1. MgAuGa [Pnma, no. 62]: r²SCAN density of states at the Fermi energy including spin-orbit interaction 0.30 per eV per atom
2. Ta6C5 [C2/m, no. 12]: r²SCAN density of states at the Fermi energy including spin-orbit interaction 0.30 per eV per atom, SOC-corrected cohesive energy 8.27 eV atom⁻¹
3. Sc2AgAu2 [P4/mbm, no. 127]: r²SCAN density of states at the Fermi energy including spin-orbit interaction 0.57 per eV per atom
4. ScAu5 [Cmmm, no. 65]: r²SCAN density of states at the Fermi energy including spin-orbit interaction 0.36 per eV per atom
5. Ti4WZn3 [P4/mmm, no. 123]: r²SCAN density of states at the Fermi energy including spin-orbit interaction 0.58 per eV per atom, SOC-corrected cohesive energy 4.01 eV atom⁻¹
6. La4AgSn8 [Pmm2, no. 25]: r²SCAN density of states at the Fermi energy including spin-orbit interaction 0.43 per eV per atom
7. TiPtCuIn [F-43m]: r²SCAN density of states at the Fermi energy including spin-orbit interaction 0.41 per eV per atom
8. zincblende mercury selenide: r²SCAN+rVV10 density of states at the Fermi energy including spin-orbit interaction 0.00 per eV per atom
9. LaYAuZn [F-43m, no. 216]: r²SCAN density of states at the Fermi energy including spin-orbit interaction 0.64 per eV per atom
10. SmAuPb [P63/mmc, no. 194]: r²SCAN density of states at the Fermi energy including spin-orbit interaction 0.43 per eV per atom
11. HfNbMn4 [P-3m1, no. 164]: r²SCAN density of states at the Fermi energy including spin-orbit interaction 0.68 per eV per atom, SOC-corrected cohesive energy 4.34 eV atom⁻¹
12. Cu6AuSi [Amm2, no. 38]: r²SCAN density of states at the Fermi energy including spin-orbit interaction 0.27 per eV per atom
13. YPd7Au4 [P-1]: r²SCAN density of states at the Fermi energy including spin-orbit interaction 0.31 per eV per atom
14. BaOsGa3 [Pm-3m, no. 221]: r²SCAN density of states at the Fermi energy including spin-orbit interaction 0.37 per eV per atom
15. Fe4BiAs12 [Im-3, no. 204]: r²SCAN density of states at the Fermi energy including spin-orbit interaction 0.27 per eV per atom
16. Zr2Co2Pt [P4/mbm, no. 127]: r²SCAN density of states at the Fermi energy including spin-orbit interaction 0.64 per eV per atom, SOC-corrected cohesive energy 5.64 eV atom⁻¹
17. Ir2ZnB [Cmcm]: r²SCAN density of states at the Fermi energy including spin-orbit interaction 0.33 per eV per atom, SOC-corrected cohesive energy 5.40 eV atom⁻¹
18. TaVRuGa [F-43m]: r²SCAN density of states at the Fermi energy including spin-orbit interaction 0.11 per eV per atom
19. YIrGa4 [Cmcm, no. 63]: r²SCAN density of states at the Fermi energy including spin-orbit interaction 0.28 per eV per atom
20. Nb3V4W2 [P-3m1, no. 164]: r²SCAN density of states at the Fermi energy including spin-orbit interaction 1.22 per eV per atom, SOC-corrected cohesive energy 5.85 eV atom⁻¹
21. IrCuIn4 [P4/mmm]: r²SCAN density of states at the Fermi energy including spin-orbit interaction 0.47 per eV per atom
22. LuPt2Si2 [P4/nmm]: r²SCAN density of states at the Fermi energy including spin-orbit interaction 0.47 per eV per atom, SOC-corrected cohesive energy 5.82 eV atom⁻¹
23. Ba4SrAu4 [C2/m, no. 12]: r²SCAN density of states at the Fermi energy including spin-orbit interaction 0.69 per eV per atom
24. LaIr2SnSb [P4/nmm, no. 129]: r²SCAN density of states at the Fermi energy including spin-orbit interaction 0.39 per eV per atom